Q: What does r2SCAN give for PtNiZn2 in Pmmm?
A: The cell volume V is 51.72 Å³ and the number of atoms in the cell is 4.

Q: What does MACE-MPA-0 (machine-learned potential) give for Ce4AuPdCu2 in #47?
A: The unit-cell volume is 172.3 Å³ and the number of atoms in the cell is 8.

Q: What does r2SCAN give for Sr6HfO8 in #225?
A: The cell volume V (Z = 4) is 1043 Å³ and the volume per atom is 17.39 Å³.

Task: estimate the r2SCAN result for Mo2Ga3 in #83.
Answer: volume of the conventional unit cell 151.6 Å³ and number of atoms in the cell 10